Q: What does r2SCAN meta-GGA give for the Ba-Ca-Zn compound BaCa2Zn in P4/mmm?
A: The permittivity at 633 nm (ε1) is -5.5 and the permittivity at 633 nm (ε2) is 10.

Q: What does r2SCAN+rVV10 give for La2SbS in P-3m1?
A: The permittivity at 633 nm (ε1) is 5.6 and the permittivity at 633 nm (ε2) is 6.1.

Task: estimate the r2SCAN meta-GGA result for the Ti-Nb-Cu compound TiNbCu4 in Immm.
Answer: permittivity at 633 nm (ε1) -5.0 and permittivity at 633 nm (ε2) 43

Task: estimate the r2SCAN meta-GGA result for the Ba-Ag-Al compound Ba2Ag2Al3 in C2/m.
Answer: permittivity at 633 nm (ε1) -4.6 and permittivity at 633 nm (ε2) 10